Calculated properties

DFT (r2SCAN) predicts that Ga3In2Pd (P6_3/mmc) has a reflectance at 450 nm of 80 %, a reflectance at 550 nm of 83 %, a reflectance at 633 nm of 83 % and a reflectance at 650 nm of 83 %.
DFT (r2SCAN) gives Al5BaSc4 (P4/mmm) a reflectance at 450 nm of 56 %, a reflectance at 550 nm of 58 %, a reflectance at 633 nm of 60 % and a reflectance at 650 nm of 60 %.
DFT (r2SCAN) predicts that La3Ni4 (Cmcm) has a reflectance at 450 nm of 54 %, a reflectance at 550 nm of 56 %, a reflectance at 633 nm of 57 % and a reflectance at 650 nm of 57 %.
DFT (r2SCAN) predicts that Y2Ni3PtAs4 (P-4m2) has a reflectance at 450 nm of 47 %, a reflectance at 550 nm of 51 %, a reflectance at 633 nm of 51 % and a reflectance at 650 nm of 51 %.
DFT (r2SCAN) predicts that Ge4HfTi (Amm2) has a reflectance at 450 nm of 55 %, a reflectance at 550 nm of 55 %, a reflectance at 633 nm of 56 % and a reflectance at 650 nm of 56 %.
r2SCAN+rVV10 predicts that Y4C2Te (R-3m) has a reflectance at 450 nm of 35 %, a reflectance at 550 nm of 34 %, a reflectance at 633 nm of 35 % and a reflectance at 650 nm of 35 %.
DFT (r2SCAN) predicts that Fe2P-type GePt2 (P-62m) has a reflectance at 450 nm of 56 %, a reflectance at 550 nm of 59 %, a reflectance at 633 nm of 59 % and a reflectance at 650 nm of 59 %.
DFT (r2SCAN) predicts that B2FeMnY (I-4m2) has a reflectance at 450 nm of 44 %, a reflectance at 550 nm of 44 %, a reflectance at 633 nm of 49 % and a reflectance at 650 nm of 49 %.
DFT (r2SCAN) gives RuV4W (Cmmm) a reflectance at 450 nm of 58 %, a reflectance at 550 nm of 64 %, a reflectance at 633 nm of 62 % and a reflectance at 650 nm of 61 %.
DFT (r2SCAN) predicts that C5OTi6 (C2/m) has a reflectance at 450 nm of 44 %, a reflectance at 550 nm of 40 %, a reflectance at 633 nm of 37 % and a reflectance at 650 nm of 37 %.
DFT (r2SCAN) gives Al4ZnZr (Cmmm) a reflectance at 450 nm of 68 %, a reflectance at 550 nm of 65 %, a reflectance at 633 nm of 65 % and a reflectance at 650 nm of 65 %.
DFT (r2SCAN) gives Y3IrAl3Ge2 (P-62m) a reflectance at 450 nm of 51 %, a reflectance at 550 nm of 48 %, a reflectance at 633 nm of 50 % and a reflectance at 650 nm of 50 %.
DFT (r2SCAN) predicts that Be5Fe (F-43m) has a reflectance at 450 nm of 50 %, a reflectance at 550 nm of 47 %, a reflectance at 633 nm of 49 % and a reflectance at 650 nm of 50 %.
DFT (r2SCAN) predicts that Ga5La2Pt (Cmcm) has a reflectance at 450 nm of 55 %, a reflectance at 550 nm of 58 %, a reflectance at 633 nm of 59 % and a reflectance at 650 nm of 58 %.
DFT (r2SCAN) predicts that Cu4HfMn (F-43m) has a reflectance at 450 nm of 50 %, a reflectance at 550 nm of 58 %, a reflectance at 633 nm of 61 % and a reflectance at 650 nm of 61 %.
DFT (r2SCAN) predicts that Ag2AuSr3 (Cmmm) has a reflectance at 450 nm of 51 %, a reflectance at 550 nm of 41 %, a reflectance at 633 nm of 40 % and a reflectance at 650 nm of 40 %.